Computed values

Crystal  Symmetry  Functional  Result
MgZnGe$_2$O$_6$  R3  LDA  unit-cell volume (hexagonal axes) 286.9 Å³; number of formula units Z 3
CuC$_4$N$_3$  P1  r2SCAN+D4  cell volume 221.3 Å³; number of formula units Z 2; volume per atom 13.83 Å³
Mn$_4$CuC$_2$As  P$\bar{6}$m2  PBEsol  unit cell volume 85.11 Å³; number of formula units Z 1; volume per atom 10.64 Å³
Ti$_4$NbS$_8$  R$\bar{3}$m  r²SCAN  unit-cell volume (hexagonal axes, 39 atoms) 705.9 Å³
Heusler Co2TiSn  Fm-3m  LDA  conventional cell volume 209.4 Å³; number of atoms in the cell 16
La$_3$Pt$_2$N$_3$P$_2$  I4/mmm  HSE06  conventional cell volume 339.3 Å³; number of formula units Z 2
Sc2Se3  P-3m1  r2SCAN+D3(BJ)  volume of the unit cell 121.8 Å³; number of atoms in the cell 5
K$_3$NCl$_6$  C2/m  r²SCAN  unit cell volume (40 atoms) 1210 Å³
NaCuClBr  R3m  MACE-MPA-0 (machine-learned potential)  volume of the conventional unit cell (hexagonal axes, Z = 3) 286.0 Å³
Sr$_4$SbCl$_5$  Immm  BLYP  conventional cell volume 705.8 Å³; number of formula units Z 2
CrFCl$_2$  Immm  r2SCAN+rVV10  unit cell volume (Z = 2) 149.1 Å³
LiBaTlSb2  I-4m2  SOGGA11  conventional cell volume (10 atoms) 311.6 Å³
Si$_7$Ge  P$\bar{4}$3m  GFN1-xTB (tight binding)  unit cell volume 178.3 Å³; number of atoms in the cell 8
BeHg$_3$S$_2$Te$_2$  Cm  r²SCAN  unit-cell volume 437.1 Å³; number of atoms in the cell 16
VCoAs  Pnma  r²SCAN  unit cell volume 154.4 Å³; number of atoms in the cell 12; volume per atom 12.87 Å³
MgK$_2$ZnH$_2$F$_4$  I4/mmm  HSE06  unit-cell volume 268.9 Å³; number of formula units Z 2
Cs$_2$P$_4$S$_{11}$  C2  r²SCAN  unit cell volume 952.7 Å³; number of atoms in the cell 34; volume per atom 28.02 Å³
FeB-type HfB  Pnma  LDA  volume of the unit cell (8 atoms) 98.96 Å³
SrRuO$_3$(O$_2$)  P$\bar{1}$  r2SCAN+U  unit cell volume (14 atoms) 203.8 Å³
Mn2Co2NiSn  P-3m1  PBE  unit cell volume 79.14 Å³; number of atoms in the cell 6
Ba$_2$MgO$_3$  Immm  BEEF-vdW  cell volume V 212.5 Å³; number of atoms in the cell 12; volume per atom 17.70 Å³
Ta$_2$NbO$_3$  P4/mmm  r²SCAN  cell volume 74.64 Å³; number of formula units Z 1
LiBaSb  P4/nmm  HSE06  volume of the conventional unit cell 185.5 Å³; number of formula units Z 2
Li8TaO6  R-3  LDA  volume of the conventional unit cell (hexagonal axes, 45 atoms) 375.4 Å³